First-principles data

Within r2SCAN+rVV10, Li3AlN2 [Ia-3] is found to have a magnetic moment of 0.00 μB per formula unit.
Ti8C4N3 [C2/m] was studied in r²SCAN, where its net moment per formula unit equals 0.00 μB.
Ag6PbSnGe6Si2P12 [Cm] was studied in r²SCAN, where its total magnetic moment equals 0.00 μB per formula unit.
Within r²SCAN, Cu2Sb-type MnAlGe [P4/nmm, tetragonal] is found to have a net magnetic moment of 2.34 μB/formula unit.
CoSnO3 [R-3, rhombohedral] was studied in r2SCAN+U, where its net magnetic moment equals 0.00 μB per formula unit.
Within rev-vdW-DF2, HS2Br3 [P1] is found to have a magnetic moment of 0.00 μB per formula unit.
HfV2H4 [I4_1/a, tetragonal] was studied in GGA-PBEsol, where its total magnetic moment equals 0.00 μB per formula unit.
Within HSE, CuAl2AsSe2 [I-4m2] is found to have a magnetic moment per formula unit of 0.00 μB.
spinel CdRh2O4 was studied in r2SCAN+U, where its net moment equals 0.00 μB/formula unit.
Within r²SCAN, Sc2ZrFe [Imm2, orthorhombic] is found to have a total magnetic moment of 0.00 μB per formula unit.
Within r2SCAN+rVV10, Na2UO4 [P2/m, monoclinic] is found to have a total spin moment of 0.00 μB/formula unit.
Within r2SCAN+rVV10, TiNi3P [P4/nmm, tetragonal] (remark: the magnetic order is undecided) is found to have a total magnetic moment of 0.00 μB per formula unit.
Within rev-vdW-DF2, Hf2BiH2 [P-3m1, trigonal] is found to have a magnetic moment of 0.00 μB per formula unit.
Nb4Mn5Al [P4/mmm, tetragonal] was studied in BEEF-vdW, where its net moment equals 1.23 μB/formula unit.
Within DFT-LDA, Mn2Fe3 [Fmmm, orthorhombic] (remark: another spin order may be lower) is found to have a magnetic moment per formula unit of 8.45 μB.
K3CoSn4 [Pmmn, orthorhombic] was studied in r²SCAN, where its total spin moment equals 0.00 μB per formula unit.
TiNiSi-type MnCoSi was studied in r²SCAN, where its total spin moment equals 3.96 μB/formula unit.
Within r2SCAN+rVV10, ReOCl4 [I4, tetragonal] is found to have a net magnetic moment of 0.00 μB per formula unit.
Within r²SCAN, CaCo2B2 [P6_222, hexagonal] is found to have a net moment of 0.00 μB/formula unit.
Within AM05+SOC, Cu2CoGeSe4 [I-42m, tetragonal] is found to have a net moment of 0.00 μB/formula unit.
Within HSE06+D3, chalcopyrite CuAlS2 [I-42d, tetragonal] is found to have a magnetic moment of 0.00 μB/formula unit.
Within r2SCAN+U, NaMnCrBr6 [F-43m] is found to have a net magnetic moment of 8.00 μB/formula unit.
Within GGA-PBEsol, Sr2CoMoO6 [Fm-3m, cubic] (remark: other calculations of this phase find no net moment) is found to have a magnetic moment of 3.00 μB/formula unit.
LiAs [P2_1/c, monoclinic] was studied in r²SCAN, where its magnetic moment equals 0.00 μB per formula unit.
Ba6Ti3Te2O18 [Cm, monoclinic] was studied in r²SCAN, where its total magnetic moment per formula unit equals 0.00 μB.
PtNi5 [P-6m2, hexagonal] was studied in DFT-LDA (remark: another spin order may be lower), where its magnetic moment per formula unit equals 3.30 μB.
Within optB86b-vdW, Ge2SeS [P2_1/m, monoclinic] is found to have a total magnetic moment per formula unit of 0.00 μB.
Pt2GeSi [P2_1, monoclinic] was studied in r²SCAN, where its total magnetic moment equals 0.00 μB/formula unit.
Fe2AsS3 [Pm, monoclinic] was studied in r²SCAN, where its magnetic moment equals 0.00 μB/formula unit.
Within r2SCAN+rVV10, FeGa [Cmcm, orthorhombic] (remark: not the ground state) is found to have a net moment per formula unit of 2.31 μB.
Within r²SCAN, Tm3ScNi8Sn4 [P-6m2, hexagonal] (remark: 4f moments left out) is found to have a total spin moment of 0.00 μB/formula unit.
MgC [R-3m, rhombohedral] was studied in r2SCAN+rVV10, where its total magnetic moment per formula unit equals 0.00 μB.